formula, space group, method, shear modulus μ [GPa], elastic modulus (E) [GPa], Poisson's ratio (μ), D_calc [g/cc], hydrostatic bulk modulus [GPa], universal elastic anisotropy (A_U)
orthorhombic Ti6 W1 Zn5, "Cmmm, No. 65", DFT-r2SCAN, 55.6, 146, 0.31, 7.16, 130, 3.6